Computed values

TbCu6Al6 (Immm, orthorhombic) was studied in r²SCAN, where its average interband ε_2 from 800 to 2500 nm equals 32.8, its volume-normalized absorption cross-section of a small spherical particle in water, averaged over λ = 700–1350 nm equals 5.0 μm² per μm³ and its volume-normalized absorption cross-section of a small spherical particle in water, averaged over λ = 400–700 nm equals 13.8 μm² per μm³.
211 MAX phase Nb2AlC was studied in r²SCAN, where its average interband ε_2 from 800 to 2500 nm equals 19.9, its volume-normalized absorption cross-section of a small spherical particle in water, averaged over λ = 700–1350 nm equals 5.8 μm² per μm³ and its volume-normalized absorption cross-section of a small spherical particle in water, averaged over λ = 400–700 nm equals 11.1 μm² per μm³.